## Ba2CrNbO6 (Fm-3m)
a learned potential, quasi-harmonic to first order, on a structure that the potential relaxed and DFT didn't results
mean linear thermal expansion at 300 K by a learned potential: 7.8 10⁻⁶/K
mean linear thermal expansion from 300 to 1000 K by a learned potential: 9.1 10⁻⁶/K
mean Grüneisen parameter at 300 K by a learned potential: 1.60
thermal pressure coefficient at 300 K by a learned potential: 4.07 MPa/K
thermal expansion along a at 300 K by a learned potential: 7.8 10⁻⁶/K
thermal expansion along b at 300 K by a learned potential: 7.8 10⁻⁶/K